Computed values

Formula, Symmetry, System, Method, Result
SrMgPF, R-3m, -, DFT-r2SCAN, crystal density 3.26 g/cm^3; energy above the lowest-energy combination of other phases 27 meV/atom; cohesive energy (E_coh) 4.23 eV per atom
tetragonal CoNiRh, I4mm, -, DFT-r2SCAN, Co–Ni nearest-neighbor distance 2.46 Å; Co–Rh nearest-neighbor distance 2.57 Å
tetragonal Fe4Pd3Ni, I4/mmm, -, SOGGA11, "near-Fermi-level density of states (DOS, window half-width ≈ 0.2 eV) 0.681 states/eV per atom; spin polarization near the Fermi level -48.15 %; maximum local spin moment 2.766 μ_B"
monoclinic KSbCl4, C2/c, -, r²SCAN+rVV10, effective mass of holes at 5° to the a-axis 0.57 m0; hole effective mass at 5° from the c* axis 4.5 m0; hole effective mass along b 5.5 m0
cubic NiSb3, Im-3, -, DFT-r2SCAN, shear modulus 39 GPa; Young's modulus 101 GPa
BeCd3Te4, I-42m, -, DFT (LDA), volume per atom 30 A^3/atom
C10H21NO7, P21, -, r²SCAN+rVV10, electric field gradient (EFG) V_zz at nitrogen nuclei -6.95 ×10²¹ V/m²; η_Q(N) 0.21; magnitude of the N quadrupole coupling constant 3.43 MHz; position of the highest-frequency peak in the nitrogen NQR spectrum 2.75 MHz
orthorhombic TmYCr2O8, F222, -, r²SCAN+U, Cr–O nearest-neighbor distance 1.69 Å; Tm–O nearest-neighbor distance 2.27 Å; Y–O nearest-neighbor distance 2.29 Å
orthorhombic magnesium tin nitride, Pna2_1, -, DFT-r2SCAN, average atomic basin volume of magnesium from Bader analysis 5.4 Å³; average atomic basin volume of tin from Bader analysis 14.2 Å³; average atomic basin volume of nitrogen from Bader analysis 18.1 Å³
La2RuN3, Immm, -, DFT-r2SCAN, Néel point 285 K; mean-field transition temperature T_MF 710 K; T_CW -383 K; energy span of the magnon dispersion 226 meV; highest magnon speed 120 km/s
triclinic K2SrTh2Mo6O24, P-1, -, DFT-r2SCAN, average electron effective mass 20.00 m0
hexagonal silicon dioxide, P6_322, "-2.4% [0001] uniaxial strain, lateral dimensions fixed", PET-OMat-S (machine-learned potential), energy difference ΔE with respect to the unstrained lattice 6.755 meV/atom; tension-positive uniaxial stress -5.600 GPa
triclinic Na2Al2Te3S, P1, -, r²SCAN+rVV10, volume per atom 29 A^3/atom
tetragonal Cs3In2Cl7, I4/mmm, -, r²SCAN+rVV10, interband contribution to ε_2 at 3 eV 0.00; interband contribution to ε_2 at 5 eV 1.4
NbRuSb half-Heusler, -, -, DFT-r2SCAN, calculated electronic band gap 0.6 eV
triclinic Sr2AtO6H, P1, -, DFT-r2SCAN, effective mass of electrons at an angle of 11° to the crystallographic c axis 0.75 m0; conduction-band effective mass at 24° from [110] 0.82 m0; conduction-band effective mass at 15° from [1−11] 1.0 m0
orthorhombic Ag3SeF2, Immm, -, DFT-r2SCAN, Ag–F nearest-neighbor distance 2.31 Å; Ag–Se nearest-neighbor distance 2.62 Å
YNi2GeP, I4mm, -, DFT-r2SCAN, electric field gradient (EFG) V_zz at germanium nuclei 8.36 ×10²¹ V/m²; η_Q(Ge) 0.00; magnitude of the Ge quadrupole coupling constant 39.6 MHz; position of the highest-frequency peak in the germanium NQR spectrum 6.61 MHz; electric field gradient (EFG) V_zz at phosphorus nuclei 4.31 ×10²¹ V/m²; η_Q(P) 0.00
PdZn3, Pmmn, -, DFT-r2SCAN, bandwidth of hyperbolic dispersion 0.00 eV; ⟨ε_2^inter⟩ (800–2500 nm) 25
trigonal CdMg5S4Te2, P3m1, -, TASK, calculated electronic band gap 2.6 eV
cubic Ni4SnSiO8, F-43m, P = 2 GPa, DFT-r2SCAN, magnetization M 0.6 μB per atom
perovskite SrHfS3, Pnma, -, DFT-HSE06, calculated electronic band gap 2.3 eV
orthorhombic CuPaS3, Cmcm, -, DFT-r2SCAN, m_h* (∥ c) 0.17 m0; effective hole mass parallel to a 0.37 m0; hole effective mass along b 1.6 m0
CsMnVCl6, P312, -, WC, magnetization M 0.8 μB per atom